Fr2RbAgF6 (space group Fm-3m); r²SCAN; distance to the convex hull: 0.0 meV atom⁻¹; ρ: 5.88 g cm⁻³; formation energy with SOC: -2.323 eV per atom
Ga5CoTi (space group P4/mmm, #123); r²SCAN; elastic constant C11: 226 GPa; elastic constant C12: 45.5 GPa; elastic constant C13: 86.5 GPa; elastic constant C33: 213 GPa; elastic constant C44: 55.9 GPa; elastic constant C66: 46.7 GPa
Zn2SnBe2S5 (space group Imm2, #44); PBEsol; formation energy from the elements: -0.8 eV per atom
CaCu5-type Fe5Y; r²SCAN; site-resolved magnetic moment (Y): -0.37 μB
Al2Mn (space group P4/mmm, #123), on the lattice of MnGa2; HSE06 (remark: doubtful); lowest ω_opt(Γ) (< 0 if imaginary): 146.8 cm⁻¹
ZnTe (space group P63mc, #186), -1% biaxial strain in the (0001) plane; AM05; calculated bandgap energy: 1.3 eV; vs experimental value: unstrained ZnTe (F-43m): band gap = 2.26 eV (bulk)
GaK (space group Pnma, #62); r²SCAN; B0: 16 GPa
Fe6GeSi (space group P4/mmm, #123); r²SCAN; intensity reflection coefficient at 450 nm: 51 %; intensity reflection coefficient at 550 nm: 53 %; intensity reflection coefficient at 633 nm: 54 %; intensity reflection coefficient at 650 nm: 53 %
V4InC2As (space group P-6m2); r²SCAN; elastic constant C11: 284 GPa; elastic constant C12: 61.4 GPa; elastic constant C13: 112 GPa; elastic constant C33: 313 GPa; elastic constant C44: 133 GPa
Al3As2Sb (space group P3m1, #156), at 2 GPa; PBEsol; lowest ω_opt(Γ) (< 0 if imaginary): 32.97 cm⁻¹; Tr(κL)/3 at 300 K: 18.24 W m-1 K-1; in-plane (⊥ c) lattice thermal conductivity at 300 K: 22.18 W m-1 K-1; average κL at 300 K (isotopically pure): 18.33 W m-1 K-1
Re2CdO8 (space group Pa-3, #205), carriers: electrons; HSE06 with spin-orbit coupling where it matters, over all directions; electron effective mass m*: 5.56 m_0
Si3Ge6C (space group R3m, #160); PBEsol; volume per atom: 20 A^3/atom